DFT results

C14H20O3 (P-1) was studied in r²SCAN+rVV10, where its formation energy equals -0.21 eV per atom.

TiMnCo4Sn2 (P4/nmm) (2 + 2 superlattice) was studied in SOGGA, where its formation energy equals -0.31 eV per atom.